crystal & symmetry & functional & result \\
\hline
ScV2O4 & Fd-3m & r²SCAN & unit cell volume (56 atoms) 630.6 Å³ \\
SrC6 & R-3m & PET-OMat-S (machine-learned potential) & cell volume V (hexagonal axes, Z = 3) 241.0 Å³ \\
MnCo$_{2}$Pd$_{5}$ & Cmmm, #65 & PBEsol & cell volume (Z = 2) 216.3 Å³; volume per atom 13.52 Å³ \\
LuMn$_{4}$Si$_{3}$N & Cmcm, #63 & r²SCAN & volume of the conventional unit cell (36 atoms) 455.8 Å³; volume per atom 12.66 Å³ \\
LiBF$_{4}$ & Cmcm, #63 & r2SCAN+D3(BJ)-ATM & unit cell volume (24 atoms) 241.3 Å³; volume per atom 10.05 Å³ \\
CsInSe2 & C2/c & r2SCAN+rVV10 & cell volume V 2254 Å³; number of formula units Z 16; volume per atom 35.22 Å³ \\
Zr$_{6}$PtO & P$\bar{1}$, #2 & r²SCAN & unit cell volume 155.0 Å³; number of atoms in the cell 8; volume per atom 19.37 Å³ \\
HoFe6Ga6 & Immm & PBE & cell volume (26 atoms) 369.2 Å³; volume per atom 14.20 Å³ \\
LaScO$_{3}$ & P2$_{1}$/m, #11 & LDA & volume of the conventional unit cell (Z = 2) 151.6 Å³; volume per atom 15.16 Å³ \\
RbK2TbCl6 & R3 & r²SCAN & conventional cell volume (hexagonal axes, 60 atoms) 2009 Å³ \\
Sr2InTaO6 & P4/mmm & r²SCAN & cell volume 138.0 Å³; number of formula units Z 1; volume per atom 13.80 Å³ \\
Mo$_{3}$Mn$_{2}$ & P4/mmm, #123 & SevenNet-l3i5 (machine-learned potential) & cell volume V 138.5 Å³; number of atoms in the cell 10 \\
Ti4CuNi & P4/mmm & PBEsol & unit cell volume (6 atoms) 86.93 Å³; volume per atom 14.49 Å³ \\
HTiS$_{2}$ & Cmcm, #63 & PBEsol & unit-cell volume (16 atoms) 234.7 Å³ \\
LaPtGe & I4$_{1}$md, #109 & r²SCAN & unit cell volume 276.7 Å³; number of atoms in the cell 12 \\
ScIn$_{23}$Al$_{8}$P$_{32}$ & P$\bar{4}$2m, #111 & r2SCANh & cell volume 1547 Å³; number of formula units Z 1; volume per atom 24.17 Å³ \\